Simulation summary

Task: estimate the r2SCAN result for Ti3Cu4Ga4 (Immm).
Answer: states at the Fermi level 0.45 per eV per atom

Q: What does r2SCAN give for NaVTeO6 (P-31c)?
A: The energy above hull is 39 meV/atom, the cohesive energy is 4.56 eV/atom, the density is 4.34 g/cm³ and the formation energy with spin-orbit coupling is -1.767 eV/atom.

Task: estimate the G0W0@r2SCAN result for VB2O4 (P21) (start: r²SCAN).
Answer: band gap by G0W0 from r2SCAN 4.75 eV, least direct gap within one spin by G0W0 from r2SCAN 4.75 eV, splitting of the conduction edge between the spins by G0W0 from r2SCAN 0.00 eV and splitting of the valence edge between the spins by G0W0 from r2SCAN 0.00 eV

Task: estimate the HSE06 result for PbP2O7 (P21).
Answer: calculated least direct gap 3.65 eV, calculated band gap with spin-orbit coupling 3.67 eV and calculated least direct gap with spin-orbit coupling 3.68 eV